First-principles data

Ca4ZnO5 (space group I4/mmm) | PBE | conventional cell volume 269.0 Å³ | number of atoms in the cell 20
tetragonal Sc4AsS3 (space group I4/mmm, #139) | r2SCAN+rVV10 | cell volume V (Z = 2) 292.0 Å³ | volume per atom 18.25 Å³
BaCa2O3 (space group Immm) | r2SCAN | volume of the unit cell (12 atoms) 196.0 Å³
monoclinic BaAs2O6 (space group C2/c, #15) | r2SCAN+rVV10 | volume of the conventional unit cell (Z = 4) 504.0 Å³
hexagonal Be2Th (space group P6/mmm, #191) | r2SCAN | unit-cell volume (Z = 1) 53.88 Å³ | volume per atom 17.96 Å³
B2 ZnAu (space group Pm-3m, #221) | PBEsol | unit-cell volume (2 atoms) 30.62 Å³
monoclinic CoAsP (space group P21/c, #14) | r2SCAN | volume of the conventional unit cell 169.1 Å³ | number of atoms in the cell 12
MgLa2Co4Ge4 (space group Cmcm) | PBE | conventional cell volume 778.8 Å³ | number of formula units Z 4